r²SCAN gives the (112) surface of Ca2Ni4P3Zn (P-4m2) (NiP-terminated, with Ca2Ni2ZnP beneath) a half the trace of the surface stress tensor (tensile positive) of 1.3 N/m.
r²SCAN+rVV10 predicts that the (10-1) surface of NdSBr (P21/c) (ending in Br over Nd) (remark: 4f levels left out) has a half the trace of the surface stress tensor (tensile positive) of 0.4 N/m.
r²SCAN predicts that the (101) surface of Ba2O5Re (Pnma) (terminated by 2 O, with Ba beneath) has a half the trace of the surface stress tensor (tensile positive) of 0.6 N/m.
r²SCAN predicts that the (001) surface of PdY6Zn5 (Immm) (Y2Zn2-terminated, with Y2PdZn beneath) has a half the trace of the surface stress tensor (tensile positive) of 1.2 N/m.
r²SCAN+rVV10 gives the (010) surface of C4H3KN2O4 (C2/c) (O-terminated, with H beneath) a half the trace of the surface stress tensor (tensile positive) of 0.1 N/m.
r²SCAN predicts that the (10-11) surface of BaGeZn (P63/mmc) (terminated by half a layer of Ba, with Zn beneath) has a half the trace of the surface stress tensor (tensile positive) of 0.4 N/m.
r²SCAN+rVV10 predicts that the (10-110) surface of NbS2 (R-3m) (ending in half a plane of S over Nb) has a half the trace of the surface stress tensor (tensile positive) of 0.0 N/m.
r²SCAN+rVV10 gives the (010) surface of HgZn2Se3 (Cc) (ending in HgZnSe over Se) a half the trace of the surface stress tensor (tensile positive) of 0.2 N/m.
r²SCAN gives the (111) surface of Ca2Ir5B4 (Fmmm) (ending in half a plane of Ir over Ca) a half the trace of the surface stress tensor (tensile positive) of 1.4 N/m.
r²SCAN gives the (100) surface of Sc4C3 (I-43d) (ending in half a plane of C over 2 Sc) a half the trace of the surface stress tensor (tensile positive) of 1.3 N/m.
r²SCAN predicts that the (100) surface of NbO4Zr (I41md) (O-terminated, with ZrNbO2 beneath) has a half the trace of the surface stress tensor (tensile positive) of 1.1 N/m.
r²SCAN+U gives the (10-11) surface of F6NiPb (R-3) (terminated by half a layer of Ni, with F beneath) a half the trace of the surface stress tensor (tensile positive) of -0.2 N/m.
r²SCAN+rVV10 gives the (101) surface of germanium monosulfide (GeS) (P4/nmm) (S-terminated, with Ge beneath) a half the trace of the surface stress tensor (tensile positive) of 1.4 N/m.
r²SCAN gives the (210) surface of AuYb (Pnma) (Au-terminated, with Yb beneath) a half the trace of the surface stress tensor (tensile positive) of 0.5 N/m.
r²SCAN gives the (10-10) surface of Al2CGa (P63/mmc) (terminated by Ga (out of GaAl2), with 2 Al (out of GaAl2) and 2 C beneath) a half the trace of the surface stress tensor (tensile positive) of 1.1 N/m.
r²SCAN predicts that the (010) surface of monoclinic gallium(III) selenide (Se-terminated, with GaSe beneath) has a half the trace of the surface stress tensor (tensile positive) of -0.2 N/m.
r²SCAN gives the (111) surface of CIr2Sr3 (C2/c) (Sr-terminated, with Sr beneath) a half the trace of the surface stress tensor (tensile positive) of 2.2 N/m.
r²SCAN predicts that the (001) surface of Ga2In5Mg5 (C2/m) (terminated by half a layer of MgIn2, with Mg2In beneath) has a half the trace of the surface stress tensor (tensile positive) of 1.2 N/m.
r²SCAN gives the (10-11) surface of Co2Ni7 (P-31m) (terminated by half a layer of Ni, with CoNi2 beneath) a half the trace of the surface stress tensor (tensile positive) of 2.0 N/m.
r²SCAN predicts that the (110) surface of AuTh (Cmcm) (Au-terminated, with Th beneath) has a half the trace of the surface stress tensor (tensile positive) of 0.8 N/m.
r²SCAN predicts that the (10-10) surface of CaIn2P2 (P63/mmc) (ending in In (out of InP) over P (out of InP) and Ca) has a half the trace of the surface stress tensor (tensile positive) of 0.3 N/m.
r²SCAN predicts that the (010) surface of barium zinc oxysulfide (BaZnOS) (Cmcm) (S-terminated, with Ba beneath) has a half the trace of the surface stress tensor (tensile positive) of 0.7 N/m.
r²SCAN gives the (10-14) surface of SnTbZn (P63/mmc) (Zn-terminated, with Sn beneath) a half the trace of the surface stress tensor (tensile positive) of 1.2 N/m.
r²SCAN predicts that the (0001) surface of Cr2O8RbSc (P-3m1) (terminated by half a layer of Rb, with O beneath) has a half the trace of the surface stress tensor (tensile positive) of -0.1 N/m.
r²SCAN+rVV10 gives the (11-1) surface of F2NiS6 (C2/m) (terminated by 2 S, with F beneath) a half the trace of the surface stress tensor (tensile positive) of 0.1 N/m.
r²SCAN gives the (114) surface of IrMoTa6 (I4/mmm) (IrMoTa6-terminated, with IrMoTa6 beneath) a half the trace of the surface stress tensor (tensile positive) of 3.6 N/m.
r²SCAN predicts that the (01-11) surface of diniobium carbide (Nb2C) (P-3m1) (Nb-terminated, with C beneath) has a half the trace of the surface stress tensor (tensile positive) of 2.6 N/m.
r²SCAN predicts that the (100) surface of CdS4Zn3 (P-43m) (terminated by half a layer of Zn, with 2 S beneath) has a half the trace of the surface stress tensor (tensile positive) of -0.4 N/m.
r²SCAN predicts that the (10-12) surface of AsCuEu (P63/mmc) (CuAs-terminated, with 2 Eu beneath) has a half the trace of the surface stress tensor (tensile positive) of 0.3 N/m.
r²SCAN gives the (001) surface of Ag2Ca (Imma) (Ca-terminated, with 2 Ag beneath) a half the trace of the surface stress tensor (tensile positive) of 0.7 N/m.
r²SCAN gives the (101) surface of Pd5Si2Y2 (P4/mmm) (terminated by half a layer of YPd, with Pd beneath) a half the trace of the surface stress tensor (tensile positive) of 0.8 N/m.
r²SCAN gives the (0001) surface of InP3 (R-3m) (ending in In over 3 P) a half the trace of the surface stress tensor (tensile positive) of 0.4 N/m.